Crystal	Symmetry	Theory	Remark	Result
Ti$_3$H	P$\bar{3}$m1	DFT-r2SCAN	-	net moment per formula unit 0.00 μB
AuMn$_2$NiO$_4$	Pmmm	DFT (LDA)	another spin order may be lower	total spin moment 8.73 μB/formula unit